Simulation summary

1. cubic V2MoRe (space group Fm-3m, cubic): DFT-r2SCAN crystallographic density D_x 11.38 g/cm^3, E_coh 5.95 eV/atom, density of states at the Fermi level 0.46 per eV per atom
2. trigonal Pb2Bi2Te4S (space group P-3m1, trigonal): r2SCAN+rVV10 crystallographic density D_x 7.73 g/cm^3, energy relative to the most stable decomposition products 10 meV/atom, E_coh 3.11 eV/atom
3. CsCrBr2Cl (space group C2221): r2SCAN+rVV10 crystallographic density D_x 4.31 g/cm^3, energy relative to the most stable decomposition products -1 meV/atom, E_coh 3.37 eV/atom
4. tetragonal KNi4Se3 (space group P4/mmm, tetragonal): DFT-r2SCAN crystallographic density D_x 5.99 g/cm^3, energy relative to the most stable decomposition products 94 meV/atom, E_coh 3.80 eV/atom, density of states at the Fermi level 0.80 per eV per atom
5. monoclinic Cu2MgGeSe4 (space group Pc, monoclinic): r2SCAN+rVV10 crystallographic density D_x 5.01 g/cm^3, energy relative to the most stable decomposition products 32 meV/atom, E_coh 3.68 eV/atom
6. monoclinic aluminum metaborate (AlB3O6) (space group C2/c, monoclinic): r2SCAN+rVV10 crystallographic density D_x 2.87 g/cm^3, energy relative to the most stable decomposition products 59 meV/atom, E_coh 6.71 eV/atom
7. orthorhombic BiSbO2I2 (space group Pmma, orthorhombic): r2SCAN+D4 crystallographic density D_x 7.04 g/cm^3, energy relative to the most stable decomposition products 39 meV/atom
8. monoclinic LiCuSc2Se4 (space group C2/m, monoclinic): r2SCAN+rVV10 crystallographic density D_x 5.07 g/cm^3, energy relative to the most stable decomposition products 42 meV/atom, E_coh 4.65 eV/atom
9. rhombohedral ordered TlBr0.5Cl0.5 (space group R-3m, rhombohedral): DFT-r2SCAN crystallographic density D_x 6.17 g/cm^3, energy relative to the most stable decomposition products 7 meV/atom, E_coh 2.77 eV/atom
10. monoclinic Cs2NaAcI6 (space group P21/c, monoclinic): r2SCAN+rVV10 crystallographic density D_x 4.47 g/cm^3, energy relative to the most stable decomposition products 39 meV/atom, E_coh 3.26 eV/atom
11. CaAcSi2 (space group Pmmn): DFT-r2SCAN crystallographic density D_x 5.08 g/cm^3, energy relative to the most stable decomposition products 52 meV/atom, E_coh 4.35 eV/atom, density of states at the Fermi level 0.52 per eV per atom
12. orthorhombic La2Mg2S5 (space group Cmc21, orthorhombic): DFT-PBE crystallographic density D_x 4.08 g/cm^3, energy relative to the most stable decomposition products 33 meV/atom, E_coh 4.81 eV/atom